Calculated properties

Ca2CoTiO6 (P21/c) by r²SCAN+U -> occupation n_3d per Co atom 6.9, DOS-weighted average of E − E_VBM over occupied Co 3d states -3.51 eV, occupation n_3d per Ti atom 2.0, DOS-weighted average of E − E_VBM over occupied Ti 3d states -3.09 eV, occupation n_2p per O atom 5.1, DOS-weighted average of E − E_VBM over occupied O 2p states -2.12 eV
Rb2MnInBr6 (Fm-3m) by r²SCAN+U+rVV10 -> occupation n_4p per Rb atom 6.0, centre of gravity of the occupied Rb 4p states with respect to the Fermi energy -11.79 eV, occupation n_3d per Mn atom 5.2, centre of gravity of the occupied Mn 3d states with respect to the Fermi energy -4.99 eV, occupation n_5s per In atom 1.4, centre of gravity of the occupied In 5s states with respect to the Fermi energy -4.55 eV
LaMg9Rh2 (I41/amd) by r2SCAN -> occupation n_5d per La atom 2.9, centre of gravity of the occupied La 5d states with respect to the Fermi energy -1.35 eV, occupation n_4f per La atom 0.1, centre of gravity of the occupied La 4f states with respect to the Fermi energy -0.97 eV, occupation n_4d per Rh atom 9.0, centre of gravity of the occupied Rh 4d states with respect to the Fermi energy -2.07 eV
C19H17NO2 (P-1) by r²SCAN+rVV10 -> occupation n_2p per N atom 3.5, DOS-weighted average of E − E_VBM over occupied N 2p states -6.51 eV
Ba2BiSbS5 (Cmc21) by r²SCAN+rVV10 -> occupation n_5p per Ba atom 6.0, DOS-weighted average of E − E_VBM over occupied Ba 5p states -13.32 eV, occupation n_6s per Bi atom 2.0, DOS-weighted average of E − E_VBM over occupied Bi 6s states -11.07 eV, occupation n_6p per Bi atom 2.2, occupation n_5s per Sb atom 1.9
Zr4In2BN (P-3m1) by r2SCAN -> occupation n_4d per Zr atom 2.8, centre of gravity of the occupied Zr 4d states with respect to the Fermi energy -2.15 eV, occupation n_5s per In atom 1.2, centre of gravity of the occupied In 5s states with respect to the Fermi energy -5.23 eV, occupation n_5p per In atom 2.2, centre of gravity of the occupied In 5p states with respect to the Fermi energy -2.21 eV
Tl2PbNpCl8 (P2/m) by r²SCAN+U -> occupation n_6d per Np atom 2.1, occupation n_5f per Np atom 3.8, DOS-weighted average of E − E_VBM over occupied Np 5f states -1.64 eV, occupation n_3p per Cl atom 5.4, DOS-weighted average of E − E_VBM over occupied Cl 3p states -2.25 eV
PbY3O6 (R-3) by r2SCAN -> occupation n_6s per Pb atom 1.4, DOS-weighted average of E − E_VBM over occupied Pb 6s states -6.29 eV, occupation n_6p per Pb atom 0.9, DOS-weighted average of E − E_VBM over occupied Pb 6p states -3.82 eV, occupation n_4d per Y atom 1.2, DOS-weighted average of E − E_VBM over occupied Y 4d states -3.14 eV
BaScPd (P4/nmm) by r2SCAN -> occupation n_5p per Ba atom 6.0, centre of gravity of the occupied Ba 5p states with respect to the Fermi energy -14.56 eV, occupation n_3d per Sc atom 1.8, centre of gravity of the occupied Sc 3d states with respect to the Fermi energy -2.06 eV, occupation n_4d per Pd atom 9.4, centre of gravity of the occupied Pd 4d states with respect to the Fermi energy -3.69 eV
Ba6As3O (Cmc21) by r²SCAN+rVV10 -> occupation n_5p per Ba atom 5.9, centre of gravity of the occupied Ba 5p states with respect to the Fermi energy -14.27 eV, occupation n_4s per As atom 1.8, centre of gravity of the occupied As 4s states with respect to the Fermi energy -9.96 eV, occupation n_4p per As atom 4.8, centre of gravity of the occupied As 4p states with respect to the Fermi energy -2.01 eV
alpha-ferrous sulfate (Cmcm) by r²SCAN+U -> occupation n_3d per Fe atom 6.2, DOS-weighted average of E − E_VBM over occupied Fe 3d states -3.26 eV, occupation n_3p per S atom 1.2, DOS-weighted average of E − E_VBM over occupied S 3p states -7.77 eV, occupation n_2p per O atom 5.0, DOS-weighted average of E − E_VBM over occupied O 2p states -4.56 eV
LaScNi4Ga2 (P-6m2) by r2SCAN -> occupation n_5d per La atom 2.2, centre of gravity of the occupied La 5d states with respect to the Fermi energy -2.32 eV, occupation n_4f per La atom 0.2, centre of gravity of the occupied La 4f states with respect to the Fermi energy -1.64 eV, occupation n_3d per Sc atom 1.9, centre of gravity of the occupied Sc 3d states with respect to the Fermi energy -2.35 eV